DFT results

Crystal & Symmetry & Functional & Enthalpy of formation [eV per atom] & observed \\
\hline
CuSbSe$_{2}$ & Cm & r²SCAN+rVV10 & -0.1 & CuSbSe2 (Pnma): formation enthalpy = -98.5 kJ/mol (298 K, EMF) \\
C$_{8}$H$_{8}$HgN$_{4}$S$_{2}$ & Fdd2 & r²SCAN+rVV10 & 0.0 & - \\
CaTi$_{4}$S$_{8}$ & R$\bar{3}$m & r2SCAN & -1.7 & - \\
KZn3(CO3)4 & R32 & r2SCAN & -1.5 & - \\
ZrAsF & Pc & r²SCAN+rVV10 & -2.3 & - \\
BaO & P$\bar{4}$b2 & r2SCAN & -2.5 & BaO (Fm-3m): formation enthalpy = -553.5 kJ/mol \\
BaSrSbI & R3m & SevenNet-0 (machine-learned potential) & -1.4 & - \\
Si$_{2}$ON$_{2}$ & Aea2 & r2SCAN & -1.8 & Si2ON2 (sinoite, Cmc21): formation enthalpy = -925 kJ/mol (298.15 K) \\